{"formula": "La2Zn6Sn2Ge", "sg": "Amm2, #38", "xc": "PET-OMat-S (machine-learned potential)", "volume of the unit cell (22 atoms) [Å³]": 473.8}
{"formula": "ZnBeSe2", "sg": "Pmn21, #31", "xc": "DFT (r2SCAN)", "cell volume V (Z = 2) [Å³]": 159.0}
{"formula": "cubic perovskite strontium hafnate", "xc": "DFT (PBEsol)", "unit cell volume [Å³]": 68.71, "number of atoms in the cell": 5, "volume per atom [Å³]": 13.74}
{"formula": "CsCP", "sg": "R3m, #160", "xc": "LAK", "volume of the unit cell (hexagonal axes) [Å³]": 363.3, "number of formula units Z": 3, "volume per atom [Å³]": 40.36}
{"formula": "Hf3GeN", "sg": "Cmcm, #63", "xc": "DFT (r2SCAN)", "cell volume (20 atoms) [Å³]": 322.4, "volume per atom [Å³]": 16.12}
{"formula": "AgCd3", "sg": "P-6m2, #187", "xc": "DFT (r2SCAN)", "volume of the conventional unit cell (4 atoms) [Å³]": 80.28}
{"formula": "NaCl-type potassium hydride", "xc": "revPBE+D3", "unit-cell volume (Z = 4) [Å³]": 177.0, "volume per atom [Å³]": 22.12}
{"formula": "Cu2Ta2P3Cl3", "sg": "Amm2, #38", "xc": "DFT (PBE)", "volume of the unit cell [Å³]": 363.4, "number of formula units Z": 2}
{"formula": "Sr(N3)Cl", "sg": "P21/m, #11", "xc": "r2SCAN+rVV10", "cell volume (Z = 2) [Å³]": 166.2}
{"formula": "Cu2CdSnSeS3", "sg": "Cm, #8", "xc": "r2SCAN+rVV10", "volume of the conventional unit cell (Z = 2) [Å³]": 346.9}
{"formula": "Zn2Sn2SbAs3", "sg": "C2", "xc": "r2SCAN+rVV10", "unit cell volume [Å³]": 422.4, "number of atoms in the cell": 16}
{"formula": "RaZnPF", "sg": "P4/nmm", "xc": "PET-MAD-S 1.6 (machine-learned potential)", "cell volume [Å³]": 179.0, "number of atoms in the cell": 8, "volume per atom [Å³]": 22.37}
{"formula": "CrGa2Sb2", "sg": "Ibam, #72", "xc": "DFT (r2SCAN)", "unit-cell volume [Å³]": 415.4, "number of formula units Z": 4}
{"formula": "HfZnNiAl", "sg": "P63mc", "xc": "MACE-MPA-0 (machine-learned potential)", "volume of the conventional unit cell (8 atoms) [Å³]": 123.0}
{"formula": "SrLaAl3O7", "sg": "Cmm2", "xc": "r2SCAN+rVV10", "cell volume V [Å³]": 645.6, "number of atoms in the cell": 48, "volume per atom [Å³]": 13.45}
{"formula": "ordered Sn0.25Si0.75Se2", "sg": "C2, #5", "xc": "N12", "cell volume [Å³]": 665.9, "number of atoms in the cell": 24}
{"formula": "Mg3CdO4", "sg": "C2/m, #12", "xc": "DFT (r2SCAN)", "unit cell volume [Å³]": 165.1, "number of formula units Z": 2}
{"formula": "Ti2ZnAl", "sg": "I4/mmm", "xc": "LAK", "cell volume (8 atoms) [Å³]": 129.3, "volume per atom [Å³]": 16.17}
{"formula": "LuCuSi", "sg": "P63mc", "xc": "hybrid DFT (HSE06)", "cell volume [Å³]": 104.9, "number of atoms in the cell": 6, "volume per atom [Å³]": 17.48}
{"formula": "Zr4Al2CN", "sg": "P-3m1, #164", "xc": "DFT (PBE)", "unit cell volume [Å³]": 135.6, "number of atoms in the cell": 8}
{"formula": "BaHgI4", "sg": "I41/amd, #141", "xc": "r2SCAN+rVV10", "unit cell volume (24 atoms) [Å³]": 1182, "volume per atom [Å³]": 49.27}
{"formula": "InPO4", "sg": "Pnma", "xc": "hybrid DFT (HSE06)", "volume of the unit cell [Å³]": 300.5, "number of atoms in the cell": 24}
{"formula": "wurtzite cadmium selenide", "sg": "P63mc, #186", "xc": "OFR2", "unit cell volume (4 atoms) [Å³]": 113.0}
{"formula": "SiB5C", "sg": "C2/m, #12", "xc": "DFT (PBE)", "unit cell volume (Z = 4) [Å³]": 248.1}